First-principles data

When BaAs2O4 [R-3m] is calculated with rev-vdW-DF2, the cell volume V (hexagonal axes, 21 atoms) is 357.7 Å³.
We ran DFT (PBEsol) on YCu2Er [Fm-3m, #225] and found that its cell volume V is 317.7 Å³ and its number of atoms in the cell is 16.
When Ti2Mo2CN3 [P3m1, #156] is calculated with DFT (PBE), the cell volume V (8 atoms) is 80.75 Å³.
We ran r2SCAN+rVV10 on Ti2Al [P-62m, #189] and found that its cell volume V (Z = 2) is 99.43 Å³.